DFT results

1. rhombohedral Al1 In1 N2 (No. 160): PET-MAD-S 1.6 (machine-learned potential) unit cell volume (hexagonal axes, 12 atoms) 154.6 Å³
2. trigonal Pt3 S2 Se2 Te2 (No. 156): rev-vdW-DF2 conventional cell volume 188.5 Å³, number of formula units Z 1